Simulation summary

Fe₁₃Co₂ (C2/m, monoclinic); r2SCAN; imaginary part of the interband dielectric function averaged over 800–2500 nm: 22.2; average 700–1350 nm optical absorption per particle volume for a small spherical nanoparticle in water: 5.9 μm² per μm³; average 400–700 nm optical absorption per particle volume for a small spherical nanoparticle in water: 14.8 μm² per μm³